First-principles data

formula & space group & functional & remark & result \\
\hline
AuCu$_2$ & P$\bar{3}$m1 & DFT-LDA & - & cell volume V 39.74 Å³; number of atoms in the cell 3 \\
CdPPt$_2$Y & P4/nmm & PET-MAD-S 1.6 (machine-learned potential) & doubtful: it relaxed to a cell whose proportions differ from the given one's by over 8% & cell volume V (10 atoms) 197.0 Å³ \\
AlIn$_2$N$_3$ & C2/m & DFT (r2SCAN) & - & cell volume V 272.5 Å³; number of formula units Z 4 \\
Ge3Sn3N8 & Pm & DFT (PBEsol) & - & cell volume V 201.2 Å³; number of atoms in the cell 14 \\
Ag$_2$Ba$_3$P$_4$ & C2/m & DFT (r2SCAN) & - & cell volume V 455.0 Å³; number of formula units Z 2 \\
Au2Ga & P63/mmc & hybrid DFT (HSE06) & - & cell volume V (6 atoms) 114.7 Å³; volume per atom 19.12 Å³ \\
Ta$_8$W & I4/mmm & EAM (force field) & - & cell volume V 318.9 Å³; number of formula units Z 2 \\
AsTe$_2$ & C2/m & DFT (PBEsol) & - & cell volume V 329.6 Å³; number of formula units Z 4 \\
AgCu$_3$O$_2$ & R$\bar{3}$m & DFT (PBE) & - & cell volume V (hexagonal axes) 269.4 Å³; number of atoms in the cell 18 \\
BrCl$_2$CsEu & P4/mbm & r2SCAN+rVV10 & - & cell volume V 352.2 Å³; number of formula units Z 2 \\
AsC$_2$In$_3$Zr$_6$ & Cm & MACE-MPA-0 (machine-learned potential) & - & cell volume V 473.4 Å³; number of atoms in the cell 24 \\
Eu$_2$MgO$_6$W & Fm$\bar{3}$m & PBE+U & - & cell volume V 515.2 Å³; number of atoms in the cell 40 \\
GaInSc$_2$Se$_6$ & P$\bar{6}$m2 & DFT-LDA & - & cell volume V 248.6 Å³; number of atoms in the cell 10 \\
r-BN & R3m & DFT-LDA & - & cell volume V (hexagonal axes, Z = 3) 51.89 Å³ \\
CsKPdSe2 & Imm2 & DFT (PBEsol) & - & cell volume V 292.0 Å³; number of atoms in the cell 10 \\
HfN$_4$Y$_4$ & R$\bar{3}$m & DFT (r2SCAN) & - & cell volume V (hexagonal axes, Z = 3) 425.5 Å³ \\